DFT results

LAK run on PtS (P42/mmc) finished: unit-cell volume (Z = 2) = 77.72 Å³